1. Cd4SSe3 [No. 156]: PET-OMAD-S (machine-learned potential) cell volume V 218.2 Å³, number of formula units Z 1